First-principles data

tetragonal barium magnesium disilicate, potassium on the barium site by HSE06 (remark: further charges may be stable) → (−1/0) thermodynamic transition level above the valence band edge 0.63 eV, (−1/0) thermodynamic transition level below the conduction band edge 5.64 eV
CuPt-ordered In2AsP [R3m], interstitial P by HSE06 → (+1/+2) thermodynamic transition level above the valence band edge 0.08 eV, (+1/+2) thermodynamic transition level below the conduction band edge 0.75 eV, (0/+1) thermodynamic transition level above the valence band edge 0.32 eV, (0/+1) thermodynamic transition level below the conduction band edge 0.51 eV
Rb2CdCl4 [I4/mmm], interstitial Cd by r²SCAN+rVV10 with HSE06 band edges (remark: further charges may be stable) → (0/+2) thermodynamic transition level above the valence band edge 3.22 eV, (0/+2) thermodynamic transition level below the conduction band edge 1.37 eV
AuInS [P21/c], Cl on S's site by HSE06 (remark: further charges may be stable) → (0/+1) thermodynamic transition level above the valence band edge 1.37 eV, (0/+1) thermodynamic transition level below the conduction band edge 0.02 eV
Se5 Si2 Sr2 [P2_1/c, #14], silicon vacancy, site 4e at 0.49 0.02 0.69 by HSE06 (remark: further charges may be stable) → (0/+2) thermodynamic transition level above the valence band edge 0.72 eV, (0/+2) thermodynamic transition level below the conduction band edge 2.13 eV, (−2/0) thermodynamic transition level above the valence band edge 1.78 eV, (−2/0) thermodynamic transition level below the conduction band edge 1.07 eV, (−4/−2) thermodynamic transition level above the valence band edge 2.38 eV, (−4/−2) thermodynamic transition level below the conduction band edge 0.47 eV
K2ZrSi3O9 [P63/m], N on O's site, site 6h at 0.48 0.39 0.25 by r²SCAN with HSE06 band edges (remark: further charges may be stable) → (−1/0) thermodynamic transition level above the valence band edge 2.75 eV, (−1/0) thermodynamic transition level below the conduction band edge 3.93 eV
8H-silicon carbide, boron on the carbon site, site 2b at 1/3 2/3 0.22 by HSE06 → (0/+1) thermodynamic transition level above the valence band edge 0.15 eV, (0/+1) thermodynamic transition level below the conduction band edge 2.51 eV, (−1/0) thermodynamic transition level above the valence band edge 0.74 eV, (−1/0) thermodynamic transition level below the conduction band edge 1.92 eV; vs lab value: SiC (6H, P63mc): defect level above the valence band 700 meV (for B, acceptor); SiC (phase not stated): defect level above the valence band 0.39 eV (for B, acceptor, thermal activation energy, Hall measurement)
gallium arsenide (GaAs), arsenic antisite on the gallium site neighboring an arsenic antisite on the gallium site by HSE06 (remark: the host may rearrange around As_Ga–As_Ga(0); at or just beyond a band edge in HSE06) → (−2/0) thermodynamic transition level above the valence band edge 1.40 eV, (−2/0) thermodynamic transition level below the conduction band edge -0.05 eV